Simulation summary

[r2SCAN+rVV10] Ag₂ZnTiO₄ (space group C2/m): unit cell volume = 197.9 Å³, number of formula units Z = 2
[PET-MAD-S 1.6 (machine-learned potential)] Sb₃Ga₃P₂As₄ (space group P3m1) (remark: doubtful: it relaxed to a cell whose proportions differ from the given one's by over 8%): unit cell volume (Z = 1) = 336.4 Å³
[SevenNet-0 (machine-learned potential)] InAlCdO4 (space group R3m): unit cell volume (hexagonal axes, Z = 3) = 267.4 Å³
[r²SCAN] LiRhF6 (space group R-3): unit cell volume (hexagonal axes, Z = 3) = 288.0 Å³